According to r2SCAN+U, 2H-barium nickelate has a magnetic moment of 0.00 μB/formula unit. At the r2SCAN+rVV10 level, hexagonal NbS2 (niobium disulfide) (No. 187) (remark: the magnetic order is undecided) shows a total magnetic moment of 0.83 μB/formula unit. At the rev-vdW-DF2 level, triclinic NO2 (nitrogen dioxide) (No. 2) shows a net moment of 0.00 μB/formula unit. At the WC level, CrCo4Ga3 (P4/mmm) (remark: other calculations of this phase find no net moment) shows a total magnetic moment per formula unit of 3.50 μB. At the SCAN+rVV10 level, FePd2Ni (P2/m) (remark: another spin order may be lower) shows a net magnetic moment of 4.68 μB/formula unit. At the PBE+U level, orthorhombic CrVO3F2 (No. 63) (remark: another spin order may be lower) shows a total magnetic moment of 3.00 μB/formula unit. According to r2SCAN+rVV10, orthorhombic ScCrTe4 (No. 74) has a magnetic moment per formula unit of 0.00 μB. At the r2SCAN meta-GGA level, boron carbide (B13C2) shows a net moment of 0.00 μB/formula unit. According to r2SCAN+rVV10, tetragonal K4CrAsP2 (No. 87) has a total spin moment of 2.0 μB/formula unit. At the HSE03 level, CuMoO4 (Cmcm) (remark: other calculations of this phase find no net moment) shows a total magnetic moment per formula unit of 1.00 μB. At the r2SCAN+rVV10 level, trigonal Co2SbO6 (No. 162) shows a magnetic moment of 0.99 μB/formula unit. According to HSE06 hybrid DFT, RhAu (I41/amd) (remark: another spin order may be lower) has a magnetic moment per formula unit of 1.23 μB.